[r²SCAN+rVV10] cubic BiLa3 (Pm-3m): energy above hull = 66 meV/atom, cohesive energy = 4.44 eV/atom, states at Fermi level = 1.22 per eV per atom, unenhanced Sommerfeld coefficient = 11.48 mJ/(mol K²), density = 8.15 g/cm³, formation energy with spin-orbit coupling = -0.609 eV/atom
[r²SCAN] BaGe6N8 (Imm2): vibrational entropy (50 K) = 21 J/(mol K), vibrational entropy (100 K) = 74 J/(mol K), vibrational entropy (200 K) = 183 J/(mol K), vibrational entropy (298 K) = 276 J/(mol K), vibrational entropy (600 K) = 488 J/(mol K), vibrational entropy (1000 K) = 666 J/(mol K)
[PET-MAD, harmonic, at constant volume, on a structure that the potential relaxed and DFT didn't] orthorhombic SnSrO2 (Pbca): harmonic heat capacity at 298 K by a learned potential = 85.2 J/(mol K)
[PBEsol+DMFT] tetragonal RuHf2N3 (I4/mmm): electronic heat capacity coefficient γ = 3.174 mJ/(mol K²)
[r²SCAN] La2CoAuC (P4/mmm): energy above hull = 21 meV/atom, cohesive energy = 5.20 eV/atom, states at Fermi level = 0.46 per eV per atom, unenhanced Sommerfeld coefficient = 5.45 mJ/(mol K²), density = 8.56 g/cm³, formation energy with spin-orbit coupling = -0.482 eV/atom
[PBEsol+DMFT] orthorhombic Rh5Ti (Cmmm): electronic heat capacity coefficient γ = 19.050 mJ/(mol K²)
[r²SCAN] rhombohedral Ca3SeO6 (R-3): isochoric heat capacity (50 K) = 17 J/(mol K), isochoric heat capacity (100 K) = 66 J/(mol K), isochoric heat capacity (200 K) = 146 J/(mol K), isochoric heat capacity (298 K) = 189 J/(mol K), isochoric heat capacity (600 K) = 231 J/(mol K), isochoric heat capacity (1000 K) = 243 J/(mol K)
[r²SCAN] orthorhombic SnNi2Ca (Pmma): energy above hull = 44 meV/atom, cohesive energy = 3.99 eV/atom, states at Fermi level = 0.78 per eV per atom, unenhanced Sommerfeld coefficient = 7.32 mJ/(mol K²), density = 6.31 g/cm³, formation energy with spin-orbit coupling = -0.334 eV/atom
[PBEsol+DMFT] orthorhombic Fe2NbZrP2 (Pmn2_1): electronic heat capacity coefficient γ = 9.510 mJ/(mol K²)
[PBEsol+DMFT] orthorhombic SnTaTi2 (Cmcm): electronic heat capacity coefficient γ = 10.056 mJ/(mol K²)
[r²SCAN] Rh5PdAl4 (P4/mmm): energy above hull = 33 meV/atom, cohesive energy = 5.48 eV/atom, states at Fermi level = 0.48 per eV per atom, unenhanced Sommerfeld coefficient = 11.3 mJ/(mol K²), density = 8.96 g/cm³
[r²SCAN] orthorhombic Zn3IrSr4 (Pmm2): energy above hull = 27 meV/atom, cohesive energy = 2.59 eV/atom, states at Fermi level = 0.62 per eV per atom, unenhanced Sommerfeld coefficient = 11.68 mJ/(mol K²), density = 5.19 g/cm³, formation energy with spin-orbit coupling = -0.243 eV/atom